1. BiGa2O2(AsO4) (space group C2/c): r2SCAN magnitude of the Ga quadrupole coupling constant 30.3 MHz, Ga NQR frequency ν_NQR (highest line) 16.4 MHz, main component Vzz of the EFG tensor at As -27.3 ×10²¹ V/m², arsenic electric field gradient (EFG) asymmetry parameter 0.39, magnitude of the As quadrupole coupling constant 205 MHz, As NQR frequency ν_NQR (highest line) 105 MHz
2. Ca2Cu2Ga (space group C2/c): r2SCAN magnitude of the Cu quadrupole coupling constant 34.6 MHz, Cu NQR frequency ν_NQR (highest line) 17.3 MHz, main component Vzz of the EFG tensor at Ga -2.00 ×10²¹ V/m², gallium electric field gradient (EFG) asymmetry parameter 0.82, magnitude of the Ga quadrupole coupling constant 8.27 MHz, Ga NQR frequency ν_NQR (highest line) 4.58 MHz
3. Sr2Pd3ZnGa4 (space group P-4m2): r2SCAN magnitude of the Zn quadrupole coupling constant 2.76 MHz, Zn NQR frequency ν_NQR (highest line) 0.827 MHz
4. LaNiBN (space group P4/nmm): r2SCAN magnitude of the Ni quadrupole coupling constant 14.4 MHz, Ni NQR frequency ν_NQR (highest line) 7.19 MHz, main component Vzz of the EFG tensor at B -1.49 ×10²¹ V/m², boron electric field gradient (EFG) asymmetry parameter 0.00, magnitude of the B quadrupole coupling constant 1.46 MHz, B NQR frequency ν_NQR (highest line) 0.730 MHz
5. Sc2Mg2Ag3 (space group R-3m): r2SCAN magnitude of the Mg quadrupole coupling constant 4.60 MHz, Mg NQR frequency ν_NQR (highest line) 1.38 MHz
6. Cs2ReCl6 (space group Fm-3m): r²SCAN+rVV10 magnitude of the Cl quadrupole coupling constant 28.7 MHz, Cl NQR frequency ν_NQR (highest line) 14.4 MHz
7. Hf6Ga2Al (space group P-62m): r2SCAN magnitude of the Al quadrupole coupling constant 1.24 MHz, Al NQR frequency ν_NQR (highest line) 0.373 MHz
8. TiNiPd2Pt2 (space group Pmc21): r2SCAN magnitude of the Ni quadrupole coupling constant 9.05 MHz, Ni NQR frequency ν_NQR (highest line) 4.93 MHz
9. Mn2Ru4GaGe (space group R-3m): r2SCAN magnitude of the Ga quadrupole coupling constant 1.64 MHz, Ga NQR frequency ν_NQR (highest line) 0.818 MHz, main component Vzz of the EFG tensor at Ge -0.50 ×10²¹ V/m², germanium electric field gradient (EFG) asymmetry parameter 0.00, magnitude of the Ge quadrupole coupling constant 2.37 MHz, Ge NQR frequency ν_NQR (highest line) 0.396 MHz
10. Li3Sc2HfS6 (space group C2/m): r2SCAN magnitude of the Hf quadrupole coupling constant 231 MHz, Hf NQR frequency ν_NQR (highest line) 49.5 MHz
11. Ca6In5N (space group R-3c): r2SCAN magnitude of the N quadrupole coupling constant 0.104 MHz, N NQR frequency ν_NQR (highest line) 0.078 MHz
12. LaMnS3 (space group Pnma): r2SCAN magnitude of the Mn quadrupole coupling constant 5.52 MHz, Mn NQR frequency ν_NQR (highest line) 1.52 MHz
13. CaMgAgGe2 (space group I-4m2): r2SCAN magnitude of the Mg quadrupole coupling constant 4.03 MHz, Mg NQR frequency ν_NQR (highest line) 1.21 MHz, main component Vzz of the EFG tensor at Ag -3.94 ×10²¹ V/m², silver electric field gradient (EFG) asymmetry parameter 0.00, main component Vzz of the EFG tensor at Ge -6.53 ×10²¹ V/m², germanium electric field gradient (EFG) asymmetry parameter 0.41
14. ScCrRu4Ga2 (space group P4/mmm): r2SCAN magnitude of the Cr quadrupole coupling constant 0.321 MHz, Cr NQR frequency ν_NQR (highest line) 0.160 MHz, main component Vzz of the EFG tensor at Ru -2.12 ×10²¹ V/m², ruthenium electric field gradient (EFG) asymmetry parameter 0.88, magnitude of the Ru quadrupole coupling constant 23.5 MHz, Ru NQR frequency ν_NQR (highest line) 6.35 MHz
15. CrZn2Al8 (space group C2/m): r2SCAN magnitude of the Zn quadrupole coupling constant 2.12 MHz, Zn NQR frequency ν_NQR (highest line) 0.586 MHz
16. CaGaSi (space group I41md): r2SCAN magnitude of the Ga quadrupole coupling constant 6.99 MHz, Ga NQR frequency ν_NQR (highest line) 4.02 MHz, main component Vzz of the EFG tensor at Si -2.41 ×10²¹ V/m², silicon electric field gradient (EFG) asymmetry parameter 0.33